Crystal, Symmetry, Method, Remark, Result
ZnPbSSe, "P-6m2, hexagonal", r2SCAN+rVV10, -, unit cell volume (8 atoms) 177.4 Å³; volume per atom 22.17 Å³
Ti2FePtSb2 (titanium iron platinum antimonide), "I-42d, tetragonal", PBEsol, -, cell volume (24 atoms) 431.2 Å³
Au4AgPdSn6, P3m1, PET-OMat-S (machine-learned potential), -, cell volume (12 atoms) 280.5 Å³
HgCrO2F4, "C2, monoclinic", r2SCAN+rVV10, -, unit cell volume (16 atoms) 206.2 Å³
Sr2CrO4 (strontium chromium oxide), "Pnma, orthorhombic", r2SCAN+U, -, unit cell volume (28 atoms) 416.9 Å³
SrAg3Si2 (strontium silver silicide), "P6/mmm, hexagonal", optB88-vdW, -, unit-cell volume 123.5 Å³; number of atoms in the cell 6; volume per atom 20.59 Å³
Y24Cu7RuO48 (yttrium copper ruthenium oxide), "P1, triclinic", r2SCAN+U, -, volume of the unit cell 1037 Å³; number of atoms in the cell 80
AlIn3O4F4, "P3m1, trigonal", HSE06, -, unit cell volume 171.6 Å³; number of atoms in the cell 12
zinc-blende CdTe, F-43m, r2SCAN, -, volume of the conventional unit cell 282.0 Å³; number of formula units Z 4
pyrite PtN2, -, HISS, -, unit cell volume 107.6 Å³; number of formula units Z 4
Au-Al compound Au2Al, "Fm-3m, cubic", HSE12s, -, unit cell volume (12 atoms) 220.1 Å³
CoSi2, P-3m1, PBE, -, volume of the conventional unit cell (Z = 1) 37.11 Å³
Ti-W-Ru-Co compound TiWRu3Co3, "P-4m2, tetragonal", PET-OMat-S (machine-learned potential), -, unit-cell volume 104.0 Å³; number of formula units Z 1
IrTe2 (iridium telluride), "P-3m1, trigonal", PET-MAD-S 1.6 (machine-learned potential), -, volume of the conventional unit cell 74.10 Å³; number of formula units Z 1
Ga2Te5 (gallium telluride), "C2/m, monoclinic", r2SCAN+D3(BJ), -, conventional cell volume 449.3 Å³; number of atoms in the cell 14; volume per atom 32.10 Å³
ZnGaPS, "R3m, rhombohedral", WC, -, volume of the conventional unit cell (hexagonal axes) 239.0 Å³; number of atoms in the cell 12; volume per atom 19.92 Å³
TeO2, "C2/c, monoclinic", BEEF-vdW, doubtful: it relaxed to a cell whose proportions differ from the given one's by over 8%, volume of the unit cell 211.5 Å³; number of atoms in the cell 12
TbFeB (terbium iron boride), "Pnma, orthorhombic", r2SCAN, -, volume of the conventional unit cell (Z = 4) 186.2 Å³; volume per atom 15.52 Å³
Y-La-Al compound YLa2Al2, "Cmmm, orthorhombic", PET-MAD-S 1.6 (machine-learned potential), doubtful: it relaxed to a cell whose proportions differ from the given one's by over 8%, volume of the unit cell (Z = 2) 294.7 Å³; volume per atom 29.47 Å³
ordered Hf0.5Zr0.5O2, "R-3m, rhombohedral", PBEsol, -, "unit-cell volume (hexagonal axes, 36 atoms) 384.3 Å³"
CsRbPdIBr5, Imm2, SevenNet-0 (machine-learned potential), -, volume of the conventional unit cell (Z = 2) 664.6 Å³
Cu3Co4O12 (copper cobalt oxide), "Im-3, cubic", r2SCAN+U, -, volume of the unit cell 343.9 Å³; number of atoms in the cell 38
Li2Fe2OSe3, "Pc, monoclinic", r2SCAN, -, cell volume V 311.8 Å³; number of atoms in the cell 16
Sc3AlN, Pm-3m, HISS+SOC, -, volume of the unit cell (Z = 1) 84.65 Å³
Ti-Ag compound TiAg4, "I4/m, tetragonal", r2SCAN, -, conventional cell volume 170.0 Å³; number of atoms in the cell 10
La2Ti2SiO9, C2/m, r2SCAN, -, unit cell volume (Z = 4) 698.9 Å³; volume per atom 12.48 Å³
Mn-Co-Ni compound Mn6Co5Ni, "Immm, orthorhombic", r2SCAN, -, cell volume V (24 atoms) 279.0 Å³
Ca-La-Pd-Au compound CaLaPdAu, "F-43m, cubic", r2SCAN-L, -, unit cell volume 392.2 Å³; number of atoms in the cell 16
RbAg3Nb4O12 (rubidium silver niobium oxide), "C2/m, monoclinic", r2SCAN, -, unit-cell volume 1200 Å³; number of formula units Z 4; volume per atom 15.00 Å³
B2 NiGa, "Pm-3m, cubic", LDA, -, cell volume V (Z = 1) 22.95 Å³
NaSb(PO4)2, C2/m, r2SCAN, -, conventional cell volume 308.2 Å³; number of atoms in the cell 24
In-Zn-Al compound InZn4Al2, "C2/m, monoclinic", PET-OMAD-S (machine-learned potential), doubtful, unit cell volume (Z = 2) 234.3 Å³